Simulation summary

Q: What does LDA give for CsCd2 (Pmmn)?
A: The density ρ is 5.65 g/cc and the electronic density of states at the Fermi level N(E_F) is 0.43 per eV per atom.

Task: estimate the GGA-PBE result for CuBe3 (P6_3/mmc).
Answer: density ρ 4.22 g/cc, energy relative to competing phases 57 meV/atom, atomisation energy per atom 3.73 eV atom⁻¹ and electronic density of states at the Fermi level N(E_F) 0.22 per eV per atom

Q: What does r2SCAN+rVV10 give for Rb2TcI6 (P2_1/c)?
A: The density ρ is 4.81 g/cc, the energy relative to competing phases is -55 meV/atom and the atomisation energy per atom is 2.83 eV atom⁻¹.

Task: estimate the r²SCAN result for ordered Ge0.25Si0.75O2 (P3_221).
Answer: density ρ 3.07 g/cc, energy relative to competing phases 22 meV/atom and atomisation energy per atom 6.08 eV atom⁻¹

Q: What does GGA-PBEsol give for cubic magnesium stannide (-1% (001) biaxial strain)?
A: The density ρ is 3.666 g/cc, the mean nearest-neighbour (NN) spacing is 2.909 Å, the minimum first-shell coordination distance d_min of Mg is 2.909 Å, the distance from Mg to its farthest first-shell neighbor is 2.909 Å and the lattice strain perpendicular to the (001) planes is 0.740 %.
When unstrained Mg2Sn (antifluorite, Fm-3m) is measured, the density is 3.53 g/cm³.

Q: What does r2SCAN+rVV10 give for Cs2TcI5 (P4/mmm)?
A: The density ρ is 4.43 g/cc, the energy relative to competing phases is 102 meV/atom and the atomisation energy per atom is 2.90 eV atom⁻¹.

Task: estimate the r2SCAN+rVV10 result for K2NiBr6 (Fm-3m).
Answer: density ρ 4.08 g/cc, energy relative to competing phases 41 meV/atom and atomisation energy per atom 2.83 eV atom⁻¹

Q: What does r²SCAN give for Re3PdSi4 (R3)?
A: The density ρ is 11.82 g/cc, the energy relative to competing phases is 125 meV/atom, the atomisation energy per atom is 5.97 eV atom⁻¹ and the electronic density of states at the Fermi level N(E_F) is 0.44 per eV per atom.

Q: What does GGA-PBEsol give for Na4Zr5S11 (P2/m)?
A: The density ρ is 3.31 g/cc and the electronic density of states at the Fermi level N(E_F) is 0.28 per eV per atom.

Q: What does r²SCAN give for ThVN3 (R3c)?
A: The density ρ is 9.07 g/cc and the atomisation energy per atom is 6.48 eV atom⁻¹.

Q: What does GGA-PBEsol give for SrMg2Sb2 (P-3m1)?
A: The density ρ is 4.247 g/cc, the mean nearest-neighbour (NN) spacing is 2.962 Å, the a is 4.700 Å, the unit-cell parameter c is 7.760 Å and the average nearest-neighbor distance at the 4-coordinate Mg site is 2.874 Å.
In the lab, it shows a density of 4.2 g/cm³ (Al2CaSi2 type, X-ray density) and a = 4.7, c = 7.83 Å (Al2CaSi2 type, X-ray diffraction).

Q: What does r2SCAN+D4 give for P2S2BrCl (Pm)?
A: The density ρ is 2.36 g/cc.

Task: estimate the r2SCAN+rVV10 result for PbCuSeF (P4/nmm).
Answer: density ρ 8.47 g/cc, energy relative to competing phases 16 meV/atom and atomisation energy per atom 3.89 eV atom⁻¹

Q: What does r²SCAN give for HfNbB4 (Immm)?
A: The density ρ is 9.13 g/cc, the energy relative to competing phases is -4 meV/atom, the atomisation energy per atom is 7.18 eV atom⁻¹ and the electronic density of states at the Fermi level N(E_F) is 0.23 per eV per atom.

Task: estimate the r²SCAN result for Y3Sn (Pm-3m).
Answer: density ρ 5.56 g/cc, atomisation energy per atom 4.37 eV atom⁻¹ and electronic density of states at the Fermi level N(E_F) 0.628 per eV per atom

Q: What does r2SCAN+rVV10 give for Rb2NaScBr6 (Fm-3m)?
A: The density ρ is 3.71 g/cc, the energy relative to competing phases is 2 meV/atom and the atomisation energy per atom is 3.56 eV atom⁻¹.

Q: What does r²SCAN give for Bi2ZnO4 (I222)?
A: The density ρ is 7.94 g/cc, the energy relative to competing phases is 99 meV/atom and the atomisation energy per atom is 3.77 eV atom⁻¹.

Q: What does r2SCAN+rVV10 give for Cs2CuB2O5 (Cc)?
A: The density ρ is 4.63 g/cc, the energy relative to competing phases is 99 meV/atom and the atomisation energy per atom is 5.29 eV atom⁻¹.

Q: What does r²SCAN give for Gd3HgN (Pm-3m)?
A: The density ρ is 9.98 g/cc, the atomisation energy per atom is 4.42 eV atom⁻¹ and the electronic density of states at the Fermi level N(E_F) is 0.47 per eV per atom.

Q: What does r2SCAN+rVV10 give for TlGeI2Cl (Pm)?
A: The density ρ is 5.10 g/cc, the energy relative to competing phases is 53 meV/atom and the atomisation energy per atom is 2.76 eV atom⁻¹.

Task: estimate the r2SCAN+U result for CuMnF4 (Pmc2_1).
Answer: density ρ 4.05 g/cc, energy relative to competing phases 92 meV/atom and electronic density of states at the Fermi level N(E_F) 0.27 per eV per atom

Task: estimate the r²SCAN result for BaBiO2I (Cmcm).
Answer: density ρ 6.56 g/cc and atomisation energy per atom 4.27 eV atom⁻¹

Q: What does r2SCAN+rVV10 give for Pb(SeO3)2 (P-3)?
A: The density ρ is 5.65 g/cc, the energy relative to competing phases is 136 meV/atom and the atomisation energy per atom is 3.68 eV atom⁻¹.
In the lab, Pb(SeO3)2 (monoclinic) shows a density of 5.461 g/cm³ (X-ray diffraction).

Q: What does r²SCAN give for dipotassium tungstate (K2WO4) (C2/m)?
A: The density ρ is 4.24 g/cc, the energy relative to competing phases is -105 meV/atom and the atomisation energy per atom is 5.38 eV atom⁻¹.
As measured, K2WO4 (C2/m) has a density of 4.208 g/cm³ (monoclinic).